We ran GGA-PBE on ordered Cs3GdI2.5Cl3.5 [P1, triclinic] and found that its unit cell volume (20 atoms) is 1043 Å³.